When Ta₃Co₂Pd₂ (space group No. 139) is calculated with DFT (r2SCAN), the volume of the conventional unit cell is 211.7 Å³, the number of formula units Z is 2 and the volume per atom is 15.12 Å³.
We ran DFT (PBE) on SnGe (space group F-43m) and found that its unit cell volume is 238.9 Å³ and its number of formula units Z is 4.
When Mn₆GaGe (space group No. 187) is calculated with MACE-MPA-0 (machine-learned potential), the unit cell volume (Z = 1) is 97.26 Å³.
We ran hybrid DFT (HSE06) on KNaTlPO4 (space group I-4) and found that its cell volume is 260.1 Å³, its number of atoms in the cell is 16 and its volume per atom is 16.26 Å³.
When Ta₅Mn₃ (space group No. 123) is calculated with DFT (r2SCAN), the unit cell volume (Z = 1) is 121.1 Å³.
We ran DFT (r2SCAN) on Cu2GeS2Se (space group Imm2) and found that its unit cell volume is 232.0 Å³ and its number of formula units Z is 2.
We ran DFT (PBEsol) on CdHgSeTe (space group Pm) and found that its volume of the unit cell is 250.8 Å³, its number of formula units Z is 2 and its volume per atom is 31.35 Å³.
When Ti₄RuAu (space group No. 123) is calculated with DFT (PBEsol), the volume of the conventional unit cell (6 atoms) is 94.22 Å³.